CsNa2As [R-3m] by HSE06 => energy of formation -0.41 eV per atom